Cs3F5 (#43) was studied in r2SCAN, where its unit cell volume (Z = 8) equals 1464 Å³ and its volume per atom equals 22.87 Å³. Ti3HfGe2 (#107) was studied in LDA, where its cell volume equals 193.4 Å³ and its number of atoms in the cell equals 12. TaRb2O2N (#63) was studied in HSEsol, where its unit cell volume equals 445.4 Å³ and its number of atoms in the cell equals 24. C15 Rh2Ho was studied in BEEF-vdW, where its cell volume V equals 430.8 Å³ and its number of formula units Z equals 8. TlRbCs2Br6 (#14) was studied in r²SCAN+rVV10, where its conventional cell volume (20 atoms) equals 794.0 Å³ and its volume per atom equals 39.70 Å³. Within PBE, GaAlNSb (Pmm2) is found to have a volume of the unit cell of 76.51 Å³, a number of formula units Z of 1 and a volume per atom of 19.13 Å³. Within r²SCAN+U, magnesium manganese(III) oxide (#4) is found to have a unit-cell volume (Z = 2) of 139.6 Å³. Heusler HfPd2Sn (Fm-3m) was studied in PBEsol, where its conventional cell volume equals 277.3 Å³, its number of formula units Z equals 4 and its volume per atom equals 17.33 Å³.